{"compound": "Ba2Ni2Ge", "space_group": "R-3m", "method": "r2SCAN+rVV10", "EFG asymmetry parameter η at the Ni site": 0.00}